Simulation summary

| Formula | Symmetry | System | Method | Remark | Result |
|---|---|---|---|---|---|
| IGZO | P2/m, #10 | tin substitutional on gallium complexed with an interstitial fluorine atom, alloy with ordered site occupancy | r²SCAN | F_i can rearrange into a lower defect | pair binding energy (> 0 is attractive) for Sn_Ga (q = +1) + F_i (q = 0) → (Sn_Ga–F_i) (q = +1) 0.50 eV; pair binding energy (> 0 is attractive) for Sn_Ga (q = +1) + F_i (q = -1) → (Sn_Ga–F_i) (q = 0) 0.88 eV |
| α-quartz silicon dioxide | - | magnesium substitutional on silicon complexed with an interstitial copper atom | HSE | the host may rearrange around Mg_Si–Cu_i(-3); Mg_Si–Cu_i(-3) may not be converged; Mg_Si–Cu_i can rearrange into a lower defect; the host may rearrange around Cu_i(-1) | pair binding energy (> 0 is attractive) for EF at the CBM -0.42 eV |
| o-hafnia | Pca21, #29 | lanthanum substitutional on hafnium complexed with a magnesium substitutional on hafnium | PBE0 | the host may rearrange around La_Hf–Mg_Hf(+1); the host may rearrange around Mg_Hf(+1) | pair binding energy (> 0 is attractive) for La_Hf (q = 0) + Mg_Hf (q = +1) → (La_Hf–Mg_Hf) (q = +1) 1.07 eV |
| alpha-quartz GeO2 | P3121 | P on Ge's site next to a vacancy of Ge | HSE | the host may rearrange around P_Ge–v_Ge(+1); P_Ge–v_Ge can rearrange into a lower defect; v_Ge can rearrange into a lower defect | pair binding energy (> 0 is attractive) for P_Ge (q = +1) + V_Ge (q = 0) → (P_Ge–V_Ge) (q = +1) 1.27 eV |
| hexagonal La2O3 | P-3m1 | Hf on La's site next to interstitial H | HSE | a level of Hf_La(0) may be missing | pair binding energy (> 0 is attractive) for neutral pair from neutral constituents 3.55 eV |
| zinc-blende indium(III) phosphide | F-43m, #216 | beryllium substitutional on indium complexed with an indium vacancy | HSE | Be_In–v_In(0) can rearrange into a lower defect; the host may rearrange around Be_In–v_In(0); Be_In–v_In can rearrange into a lower defect; v_In(0) can rearrange into a lower defect; the host may rearrange around v_In(0); v_In can rearrange into a lower defect | pair binding energy (> 0 is attractive) for Be_In (q = -1) + V_In (q = 0) + h⁺ → (Be_In–V_In) (q = 0) 2.03 eV |
| w-aluminum nitride | - | silicon substitutional on aluminum complexed with a titanium substitutional on aluminum | HSE | - | pair binding energy (> 0 is attractive) for Si_Al (q = +1) + Ti_Al (q = +1) → (Si_Al–Ti_Al) (q = +2) -0.55 eV; pair binding energy (> 0 is attractive) for Si_Al (q = +1) + Ti_Al (q = 0) → (Si_Al–Ti_Al) (q = +1) 0.13 eV; pair binding energy (> 0 is attractive) for Si_Al (q = +1) + Ti_Al (q = -1) → (Si_Al–Ti_Al) (q = 0) 0.71 eV; pair binding energy (> 0 is attractive) for Si_Al (q = +1) + Ti_Al (q = -1) + e⁻ → (Si_Al–Ti_Al) (q = -1) 0.79 eV |
| carbon | Fd-3m, #227 | substitutional silicon impurity complexed with an interstitial hydrogen atom | HSE | Si_C–H_i(0) is lower with its parts further apart | pair binding energy (> 0 is attractive) for EF at midgap -0.28 eV; pair binding energy (> 0 is attractive) for neutral pair from neutral constituents -0.28 eV |
| 2H-MoS2 | P63/mmc | C on S's site next to Cl on S's site | HSE | - | pair binding energy (> 0 is attractive) for C_S (q = 0) + Cl_S (q = +1) → (C_S–Cl_S) (q = +1) 0.10 eV; pair binding energy (> 0 is attractive) for C_S (q = -1) + Cl_S (q = +1) → (C_S–Cl_S) (q = 0) 0.66 eV; pair binding energy (> 0 is attractive) for C_S (q = -1) + Cl_S (q = 0) → (C_S–Cl_S) (q = -1) 0.83 eV |
| zinc-blende Si0.5Ge0.5 | - | phosphorus substitutional on germanium complexed with a germanium vacancy, alloy with ordered site occupancy | HSE | P_Ge–v_Ge(0) can rearrange into a lower defect; P_Ge–v_Ge can rearrange into a lower defect; v_Ge(0) can rearrange into a lower defect | pair binding energy (> 0 is attractive) for neutral pair from neutral constituents 1.10 eV |
| hexagonal gallium(III) nitride | - | beryllium substitutional on gallium complexed with a phosphorus substitutional on nitrogen | HSE | Be_Ga–P_N(+5) can rearrange into a lower defect; Be_Ga–P_N(+5) has rearranged away from the named sites; Be_Ga–P_N(+5) may not be converged; Be_Ga–P_N can rearrange into a lower defect | pair binding energy (> 0 is attractive) for Be_Ga (q = 0) + P_N (q = +1) + 4 h⁺ → (Be_Ga–P_N) (q = +5) 3.32 eV |
| α-aluminum oxide | - | nitrogen substitutional on oxygen complexed with an interstitial copper atom | r²SCAN | the host may rearrange around N_O–Cu_i(-2); the host may rearrange around Cu_i(-1) | pair binding energy (> 0 is attractive) for N_O (q = -1) + Cu_i (q = -1) → (N_O–Cu_i) (q = -2) 0.25 eV |